First-principles data

Within r²SCAN with spin–orbit coupling, p-type conduction in monoclinic Bi₂Se₃ [#11] (remark: The undoped crystal's own electrons and holes change the coefficient by 10 μV/K or more up to 10¹⁹ per cm³ at 600 K and up to 10²⁰ at 900 K, and the second set's often at heavier doping and lower temperature too. Those values, of which some even have their sign reversed, hang on the gap, and on giving electrons and holes the same relaxation time. r2SCAN usually makes a gap too narrow. HSE06 gives these bands a gap of 0.62 eV) is found to have a Seebeck coefficient at 600 K and a carrier concentration of 1e+18 cm⁻³ of 77 uV/K, a Seebeck coefficient at 600 K and a carrier concentration of 1e+19 cm⁻³ of 466 uV/K, a Seebeck coefficient at 600 K and a carrier concentration of 1e+20 cm⁻³ of 289 uV/K and a Seebeck coefficient at 600 K and a carrier concentration of 1e+21 cm⁻³ of 106 uV/K.
Within HSE06 with spin–orbit coupling, holes in Li2CdGeO4 [Pmn21] is found to have a Seebeck coefficient at 600 K and a carrier concentration of 1e+18 cm⁻³ of 820 uV/K, a Seebeck coefficient at 600 K and a carrier concentration of 1e+19 cm⁻³ of 622 uV/K, a Seebeck coefficient at 600 K and a carrier concentration of 1e+20 cm⁻³ of 424 uV/K and a Seebeck coefficient at 600 K and a carrier concentration of 1e+21 cm⁻³ of 230 uV/K.